Simulation summary

revPBE run on rock-salt tantalum monocarbide in Fm-3m, No. 225 finished: volume of the conventional unit cell = 90.72 Å³, number of formula units Z = 4
PBE+D3(BJ) run on CuInBr4 in C2/m, No. 12 finished: volume of the conventional unit cell = 321.4 Å³, number of atoms in the cell = 12, volume per atom = 26.79 Å³
HISS run on ScInN in R-3m, No. 166 finished: volume of the conventional unit cell (hexagonal axes, 18 atoms) = 362.7 Å³
r2SCAN meta-GGA run on Cd4HgS2Te3 in Cm, No. 8 finished: volume of the conventional unit cell = 622.1 Å³, number of formula units Z = 2
r2SCAN meta-GGA run on Zr2Cu in P-62m, No. 189 finished: volume of the conventional unit cell (9 atoms) = 174.0 Å³, volume per atom = 19.33 Å³
DFT-LDA run on LaFeS3 in Pm-3m, No. 221 finished: volume of the conventional unit cell = 89.30 Å³, number of formula units Z = 1, volume per atom = 17.86 Å³
MACE-MPA-0 (machine-learned potential) run on ScPt6Ag in P4/mmm, No. 123 finished: volume of the conventional unit cell (Z = 1) = 129.0 Å³, volume per atom = 16.13 Å³
GGA-PBEsol run on SrMgO2 in P3_121, No. 152 finished: volume of the conventional unit cell = 182.0 Å³, number of atoms in the cell = 12, volume per atom = 15.17 Å³
GGA-PBE run on SnSiO4 in I41/amd finished: volume of the conventional unit cell = 269.7 Å³, number of formula units Z = 4
PBE+U run on Ca2InVO6 in C2/m, No. 12 finished: volume of the conventional unit cell = 245.2 Å³, number of formula units Z = 2, volume per atom = 12.26 Å³
GGA-PBE run on Ni2Cu3Al5 in P4/mmm, No. 123 finished: volume of the conventional unit cell = 127.9 Å³, number of atoms in the cell = 10
PET-OMAD-S (machine-learned potential) run on ordered In0.5Al0.5Sb in P-4m2, No. 115 finished: volume of the conventional unit cell (4 atoms) = 126.9 Å³
r2SCAN meta-GGA run on Sr2ScNbO6 in Fm-3m, No. 225 finished: volume of the conventional unit cell = 532.6 Å³, number of formula units Z = 4
r²SCAN+rVV10 run on KZr3F13 in R-3m, No. 166 finished: volume of the conventional unit cell (hexagonal axes) = 1401 Å³, number of atoms in the cell = 102
PET-MAD-S 1.6+D3(BJ) (machine-learned potential) run on RaIn2Br6 in R3, No. 146 finished: volume of the conventional unit cell (hexagonal axes) = 1035 Å³, number of atoms in the cell = 27, volume per atom = 38.32 Å³
HSE06 hybrid DFT run on W6B3C in Amm2, No. 38 finished: volume of the conventional unit cell (Z = 2) = 226.7 Å³, volume per atom = 11.33 Å³
GGA-PBEsol run on HfTi3Ge2 in Fmm2, No. 42 (remark: doubtful: it relaxed to a cell whose proportions differ from the given one's by over 8%) finished: volume of the conventional unit cell = 396.4 Å³, number of formula units Z = 4
r2SCAN meta-GGA run on GdYPt in Pnma finished: volume of the conventional unit cell = 305.0 Å³, number of atoms in the cell = 12
r2SCAN meta-GGA run on Fe5Ir3 in Cmmm, No. 65 finished: volume of the conventional unit cell (16 atoms) = 211.0 Å³
r2SCAN meta-GGA run on SrCuBS4 in I4/mcm, No. 140 finished: volume of the conventional unit cell = 622.7 Å³, number of formula units Z = 4
r²SCAN+rVV10 run on CdIn2Te2 in Cmc2_1, No. 36 finished: volume of the conventional unit cell = 673.2 Å³, number of atoms in the cell = 20
rVV10 run on Zn4TeSe3 in R-3m finished: volume of the conventional unit cell (hexagonal axes) = 1205 Å³, number of formula units Z = 6
GGA-PBEsol run on Zn2SSe in P-4m2, No. 115 finished: volume of the conventional unit cell = 83.14 Å³, number of formula units Z = 1
r2SCAN meta-GGA run on Hf4GaSnC2 in P-6m2 finished: volume of the conventional unit cell (Z = 1) = 134.0 Å³
rev-vdW-DF2 run on 2H-NbTe2 in P63/mmc finished: volume of the conventional unit cell (Z = 2) = 161.0 Å³
r²SCAN+rVV10 run on AgCuHgGeS4 in I-4, No. 82 finished: volume of the conventional unit cell = 337.6 Å³, number of formula units Z = 2
GGA-PBEsol run on ruthenium aluminide in P2_13, No. 198 finished: volume of the conventional unit cell (Z = 4) = 109.7 Å³
r²SCAN+rVV10 run on NaAg5Cl12 in P-1, No. 2 finished: volume of the conventional unit cell (Z = 1) = 435.2 Å³
GGA-PBEsol run on Ti2Co3Al2 in R3m, No. 160 finished: volume of the conventional unit cell (hexagonal axes) = 273.7 Å³, number of formula units Z = 3
r2SCAN meta-GGA run on YFe11Si in Imm2, No. 44 finished: volume of the conventional unit cell = 341.9 Å³, number of atoms in the cell = 26
MACE-MPA-0 (machine-learned potential) run on Zr3Ti3CoS2 in P-62m, No. 189 finished: volume of the conventional unit cell (Z = 1) = 145.9 Å³
DFT-LDA run on W2RuNi in P4/mmm, No. 123 finished: volume of the conventional unit cell = 54.00 Å³, number of atoms in the cell = 4